Simulation summary

* Co3Ag2Cu in C2/m: r2SCAN (remark: another spin order may be lower) net moment per formula unit 5.53 μB
* Zr30BeIn4CBi18 in No. 162: r2SCAN net moment per formula unit 0.00 μB
* Ba2HfTiO6 in No. 99: r2SCAN net moment per formula unit 0.00 μB
* SrPb4SeS4 in No. 87: r²SCAN+rVV10 net moment per formula unit 0.00 μB
* ScMgRuAg2 in I4mm: r2SCAN net moment per formula unit 0.00 μB
* LiMnF3 in No. 182: PBE+U net moment per formula unit 0.00 μB
* HgSO4 in No. 31: HSE06 net moment per formula unit 0.00 μB
* TiV3O8 in No. 10: vdW-DF-C09 (remark: another spin order may be lower) net moment per formula unit 3.00 μB
* SrReN3 in Pbcm: r²SCAN+rVV10 net moment per formula unit 0.00 μB
* Ba2MnF7 in Immm: r²SCAN+U net moment per formula unit 0.00 μB
* BeCdSi2As4 in No. 82: r2SCAN net moment per formula unit 0.00 μB
* V6AlP in No. 210: PBE net moment per formula unit 0.00 μB
* Fe3Zn in No. 123: SCAN net moment per formula unit 8.13 μB
* Ag8InAl6TcF32 in P-1: r2SCAN (remark: the magnetic order is undecided) net moment per formula unit 2.00 μB
* Al2(CN2)3 in No. 12: r2SCAN net moment per formula unit 0.00 μB
* Ta5Fe in No. 123: BEEF-vdW net moment per formula unit 0.40 μB
* Ba3SiO in R-3c: HSE06 net moment per formula unit 0.00 μB
* Ca2SnO4 in No. 55: r²SCANh net moment per formula unit 0.00 μB
* Ni6Al3Si in R3m: r2SCAN net moment per formula unit 0.00 μB
* Cs4Ca3Cl10 in No. 139: r²SCAN+rVV10 net moment per formula unit 0.00 μB
* Bi2Te2O7 in No. 12: HSE06 net moment per formula unit 0.00 μB
* IrRhCo2 in No. 119: r2SCAN net moment per formula unit 4.26 μB
* InTeI in No. 166: rev-vdW-DF2 net moment per formula unit 0.00 μB
* Ti2SeS3 in Pm: r²SCAN+rVV10 net moment per formula unit 0.00 μB